WTaHfB₆ (P-6m2, no. 187) was studied in r²SCAN, where its density equals 12.20 g/cm^3, its cohesive energy equals 7.21 eV atom⁻¹ and its Fermi-level density of states equals 0.34 per eV per atom.
Within r2SCAN+D3, MgF2·4H2O (C2/m) is found to have a density of 1.64 g/cm^3 and an E_compound − E_competing phases of 39 meV/atom.
Within r²SCAN, HgSrBa (I4mm, no. 107) is found to have a density of 5.60 g/cm^3 and a cohesive energy of 1.85 eV atom⁻¹.
Cr₄Mn₃LaO₁₂ (C2/c, no. 15) was studied in r2SCAN+U, where its density equals 5.24 g/cm^3 and its E_compound − E_competing phases equals 172 meV/atom.
Within r2SCAN+rVV10, RuTiPbNaO₆ (Cm, no. 8) is found to have a density of 6.84 g/cm^3 and a cohesive energy of 5.29 eV atom⁻¹.
Within r²SCAN, PbBr₆ (I4/mmm, no. 139) is found to have a density of 4.49 g/cm^3 and a cohesive energy of 1.93 eV atom⁻¹.
Within r²SCAN, OsSc (Pm-3m, no. 221) is found to have a density of 11.87 g/cm^3, a cohesive energy of 6.42 eV atom⁻¹ and a Fermi-level density of states of 1.13 per eV per atom.
IrCo₃Lu₂ (P6₃/mmc, no. 194) was studied in r²SCAN, where its density equals 12.94 g/cm^3, its E_compound − E_competing phases equals 22 meV/atom, its cohesive energy equals 5.43 eV atom⁻¹ and its Fermi-level density of states equals 0.50 per eV per atom.
CuLi₂P (F-43m, no. 216) was studied in r²SCAN, where its density equals 3.80 g/cm^3 and its cohesive energy equals 3.17 eV atom⁻¹.
CaO₂ (calcium peroxide) (P6₃/mmc, no. 194) was studied in optB86b-vdW, where its density equals 2.88 g/cm^3 and its E_compound − E_competing phases equals 182 meV/atom. Experiment gives CaO2 (I4/mmm) a density of 3.23 g/cm³.
WSrLiF₈ (I-4, no. 82) was studied in r2SCAN+U, where its density equals 4.93 g/cm^3.
BaSn2P2 (P42mc) was studied in r²SCAN, where its density equals 4.79 g/cm^3, its E_compound − E_competing phases equals 58 meV/atom and its cohesive energy equals 3.62 eV atom⁻¹.